First-principles data

r²SCAN+rVV10 gives trigonal CaMg2N2(0001) covered by hexagonal GaS(0001) a work of separation (WoS) of 0.499 J m-2, a shortest interatomic distance across the interface of 2.73 Å and an interfacial dipole energy of 0.630 eV. r²SCAN+U gives MnVO4 (Cm, monoclinic) a bulk modulus B of 100 GPa. r²SCAN with the gap of HSE06, with independent particles gives CuGaSiSe4 (I-4, tetragonal) a largest principal refractive index at 1550 nm of 2.70. DFT (r2SCAN) gives Zr6CrSb2 (P-62m, hexagonal) a formation energy per atom of -0.48 eV/atom.